r²SCAN gives O10 Ti5 V1 (Amm2, no. 38) (remark: another spin order may be lower) a total magnetic moment of 5.00 μB/formula unit.
BLYP predicts that Ti3IrCo2 (P4/mmm) has a total magnetic moment of 1.31 μB/formula unit.
PBEsol predicts that L12 Fe₃Ga has a total magnetic moment of 6.84 μB/formula unit.
r²SCAN gives Ag1 Ba2 O4 Sc1 (P4/mmm, no. 123) a total magnetic moment of 0.00 μB/formula unit.